Calculations on ScRh<sub>3</sub>(100) deposited on t-HfO<sub>2</sub>(001) with r²SCAN+rVV10 (remark: this method failed a lab check: work of separation) yield a work of separation (WoS) of 2.28 J m-2.

With r²SCAN+rVV10, we obtain for Sc<sub>4</sub>Te<sub>4</sub>Se (space group C2/m) an interband ε<sub>2</sub> at 0.5 eV of 6.4, an interband ε<sub>2</sub> at 0.75 eV of 9.9, an interband ε<sub>2</sub> at 1 eV of 11, an interband ε<sub>2</sub> at 1.25 eV of 5.2, an interband ε<sub>2</sub> at 1.5 eV of 5.5 and an interband ε<sub>2</sub> at 2 eV of 7.4.

Calculations on Mg on Zn's site next to a vacancy of O in wurtzite ZnO (space group P63mc) with r2SCAN meta-GGA yield a metastable (+2/+1) defect level above the top of the valence band of 1.09 eV and a metastable (+1/0) defect level above the top of the valence band of 0.51 eV.

Calculations on RuInO<sub>3</sub> (space group Pnma) with SevenNet-0 (machine-learned potential) (remark: without LO-TO splitting) yield an ω<sub>max</sub>(Γ) of 479 1/cm.